First-principles data

Crystal, Symmetry, Functional, Result
La2 Mg4 Pd1 Pt1, Amm2, SevenNet-l3i5 (machine-learned potential), conventional cell volume (16 atoms) 381.5 Å³
K1 Po1 Rb1, I-4m2, r²SCAN+D3(BJ)-ATM, cell volume V (6 atoms) 306.5 Å³
Ge13 Pr3 Ru4, Pm-3n, r2SCAN, cell volume 759.2 Å³; number of formula units Z 2
gamma-nickel(II) orthosilicate, -, BLYP, unit cell volume 552.2 Å³; number of atoms in the cell 56
Ag1 Ba1 Pd1 Zn1, R3m, r2SCAN, "volume of the unit cell (hexagonal axes, Z = 3) 297.9 Å³"
In1 Sc1 Se2, R-3m, r²SCAN+rVV10, cell volume (hexagonal axes) 300.1 Å³; number of atoms in the cell 12; volume per atom 25.01 Å³
Al4 Ga1 In3, P4/mmm, r2SCAN, conventional cell volume (8 atoms) 160.5 Å³
cubic Laves phase LuAl₂, -, PET-OMat-S (machine-learned potential), volume of the conventional unit cell 466.3 Å³; number of atoms in the cell 24; volume per atom 19.43 Å³
CaCeMoO6, P-1, r²SCAN+U, unit cell volume 233.3 Å³; number of atoms in the cell 18
WCoAl5, P4/mmm, HISS, volume of the conventional unit cell (Z = 1) 101.5 Å³
Pd4Au2Ag3, C2/m, PET-OMat-S (machine-learned potential), volume of the unit cell 299.1 Å³; number of formula units Z 2
Mg2 Sc1 Zn1, F-43m, PBEsol, unit cell volume 307.2 Å³; number of formula units Z 4
Pd5 Te2, C2/m, PBEsol, volume of the unit cell (Z = 4) 474.6 Å³; volume per atom 16.95 Å³
Ca1 Cu1 O1 S1, Pmmm, PBE, unit cell volume 67.10 Å³; number of atoms in the cell 4
Ge3 Sn1 Te4, I-42m, PBEsol, unit cell volume 461.9 Å³; number of formula units Z 2; volume per atom 28.87 Å³
Ni9 Si2 Ti8, P-6m2, r2SCAN, unit cell volume (19 atoms) 243.8 Å³
simple cubic germanium, Pm-3m, MACE-MPA-0 (machine-learned potential), conventional cell volume (1 atom) 19.93 Å³
Co1 Pt1 W2, Pmm2, AM05, unit-cell volume (4 atoms) 55.90 Å³
Ca2BN, C2/m, r2SCAN, cell volume V 317.4 Å³; number of atoms in the cell 16
Co1 Cu1 P2 S6, P-31c, r²SCAN+rVV10, unit cell volume (20 atoms) 366.8 Å³
Al2 Cu1 Rh1, P4/mmm, r2SCAN, cell volume V (Z = 1) 52.86 Å³
Cd1 Hg2 Te3, P3m1, PET-OMAD-S (machine-learned potential), unit cell volume 207.1 Å³; number of formula units Z 1; volume per atom 34.51 Å³
Ag2 Cl6 Te1, R-3, r²SCAN+D3(BJ), cell volume (hexagonal axes) 673.4 Å³; number of atoms in the cell 27
Al2 B1 In1 P4, R3m, GFN1-xTB (tight binding), conventional cell volume (hexagonal axes) 488.6 Å³; number of atoms in the cell 24